Formula, Space group, System, Theory, Remark, Result
Mg6TiO8, "Fm-3m, No. 225", "fluorine substituting for oxygen, site 24e at 0.23 0 0", r²SCAN with HSE06 band edges, further charges may be stable, PL band width W(300 K) for hole capture by the 0 state 0.68 eV
chalcopyrite silver gallium telluride, -, missing tellurium atom, HSE06, -, PL band width W(300 K) for hole capture by the -1 state 0.25 eV
beta-magnesium molybdate, "C2/m, No. 12", hydrogen at an interstitial site, r²SCAN with HSE06 band edges, -, PL band width W(300 K) for hole capture by the 0 state 0.70 eV
rutile germanium dioxide, -, aluminum substituting for germanium, DD-RSH-CAM, further charges may be stable, "PL FWHM (300 K, electron capture, initial charge 0) 0.81 eV"
ν-samarium borate, -, "missing oxygen atom, site 2i at 0.03 0.03 0.77", r²SCAN with HSE06 band edges, further charges may be stable, PL band width W(300 K) for hole capture by the 0 state 0.81 eV
GeSiS4, "I-4, No. 82", aluminum substituting for germanium, r²SCAN with HSE06 band edges, further charges may be stable, "PL FWHM (300 K, electron capture, initial charge 0) 0.44 eV"
2H-tin disulfide, "P-3m1, No. 164", antimony substituting for tin, HSE06, -, PL band width W(300 K) for hole capture by the 0 state 0.40 eV
BaPd(PO4)2, "C2/m, No. 12", hydrogen at an interstitial site, r²SCAN with HSE06 band edges, further charges may be stable, PL band width W(300 K) for hole capture by the 0 state 0.58 eV
gallium nitride (GaN), -, lithium substituting for gallium, HSE06, -, "PL FWHM (300 K, electron capture, initial charge -1) 0.50 eV"
CaSn2F6, "P-1, No. 2", lanthanum substituting for calcium, r²SCAN+rVV10 with HSE06 band edges, -, PL band width W(300 K) for hole capture by the 0 state 0.64 eV
Sr5Ga6O14, "P21/c, No. 14", gallium interstitial, r²SCAN with HSE06 band edges, further charges may be stable, "PL FWHM (300 K, electron capture, initial charge +2) 0.75 eV"
ZnS, P3m1, interstitial S, r²SCAN with HSE06 band edges, -, PL band width W(300 K) for hole capture by the -2 state 0.55 eV
Sr3Te2S, "I4/mmm, No. 139", "missing strontium atom, site 2a at 0 0 0", r²SCAN+rVV10 with HSE06 band edges, -, "PL FWHM (300 K, electron capture, initial charge -1) 0.37 eV"
LiPrO2, P21/c, Zr on Pr's site, r²SCAN with HSE06 band edges, further charges may be stable, PL band width W(300 K) for hole capture by the 0 state 0.65 eV
Ca2TiSnSi2O10, "P-1, No. 2", chromium substituting for tin, r²SCAN with HSE06 band edges, -, PL band width W(300 K) for hole capture by the -1 state 0.73 eV
RbSmO2, R-3m, Sm vacancy, r²SCAN with HSE06 band edges, -, "PL FWHM (300 K, electron capture, initial charge -2) 0.58 eV"
ceria (CeO2), Fm-3m, N on O's site, r²SCAN with HSE06 band edges, -, "PL FWHM (300 K, electron capture, initial charge 0) 0.45 eV"
Cs2Te2, "Pbam, No. 55", fluorine substituting for tellurium, r²SCAN+rVV10 with HSE06 band edges, -, "PL FWHM (300 K, electron capture, initial charge 0) 0.35 eV"
MgCdSe2, "R3m, No. 160", lithium substituting for cadmium, r²SCAN+rVV10 with HSE06 band edges, further charges may be stable, "PL FWHM (300 K, electron capture, initial charge 0) 0.42 eV"
InTa(PO4)2(SO4), "Cc, No. 9", antisite indium on the tantalum sublattice, r²SCAN with HSE06 band edges, further charges may be stable, "PL FWHM (300 K, electron capture, initial charge -1) 0.81 eV"
palladium selenite (PdSeO3), "C2/m, No. 12", iron substituting for palladium, r²SCAN+rVV10 with HSE06 band edges, -, "PL FWHM (300 K, electron capture, initial charge +1) 0.28 eV"
Ba5Ta4O15, P-3m1, "V on Ta's site, site 2c at 0 0 0.31", r²SCAN with HSE06 band edges, -, "PL FWHM (300 K, electron capture, initial charge +3) 0.76 eV"
Be5Te3Se2, I-4m2, "Te vacancy, site 4f at 0 0.5 0.64", r²SCAN with HSE06 band edges, -, "PL FWHM (300 K, electron capture, initial charge +1) 0.43 eV"
palmierite-type barium phosphate, -, "missing oxygen atom, site 18h at 0.15 0.85 0.57", r²SCAN with HSE06 band edges, further charges may be stable, "PL FWHM (300 K, electron capture, initial charge +2) 0.90 eV"
Ca3MgO4, Cmmm, Mg vacancy, r²SCAN with HSE06 band edges, -, "PL FWHM (300 K, electron capture, initial charge -1) 0.63 eV"
bismuth scandate (BiScO3), "R3c, No. 161", antisite bismuth on the scandium sublattice, r²SCAN with HSE06 band edges, further charges may be stable, "PL FWHM (300 K, electron capture, initial charge +2) 0.75 eV"
tetragonal perovskite lead titanate, -, hydrogen at an interstitial site, DD-RSH-CAM, -, PL band width W(300 K) for hole capture by the 0 state 0.74 eV
Cd2BeO3, "Cmc21, No. 36", lithium substituting for beryllium, r²SCAN with HSE06 band edges, -, "PL FWHM (300 K, electron capture, initial charge 0) 0.59 eV"
BaW2TeO9, "P21, No. 4", "nitrogen substituting for oxygen, site 2a at 0.21 0.68 0.06", r²SCAN with HSE06 band edges, -, "PL FWHM (300 K, electron capture, initial charge 0) 0.67 eV"
ferroelectric orthorhombic zirconia, -, "carbon substituting for oxygen, site 4a at 0.13 0.43 0.36", DD-RSH-CAM, further charges may be stable, "PL FWHM (300 K, electron capture, initial charge +4) 0.88 eV"
antifluorite sodium sulfide, -, nitrogen substituting for sulfur, r²SCAN with HSE06 band edges, -, PL band width W(300 K) for hole capture by the -1 state 0.46 eV
hexagonal gallium phosphide, -, tin substituting for gallium, r²SCAN with HSE06 band edges, -, PL band width W(300 K) for hole capture by the 0 state 0.22 eV